Simulation summary

compound  space group  system  method  length of lattice vector a [angstrom]  c-axis length [angstrom]  mean dopant–neighbour distance over the 6 closest atoms [angstrom]  atomic volume change ΔΩ/Ω_0 [%]
Ge2As2Te5  P-3m1, trigonal  substitutional vanadium impurity at the Ge site, 1 in 8  r²SCAN+rVV10  4.102  16.82  2.832  -0.636